Simulation summary

At the TM level, NbNiGe [P4/nmm, No. 129] shows a unit cell volume (Z = 2) of 84.72 Å³ and a volume per atom of 14.12 Å³.

According to MACE-MPA-0 (machine-learned potential), CrWB$_{2}$ [Amm2, No. 38] has a unit cell volume (8 atoms) of 74.56 Å³.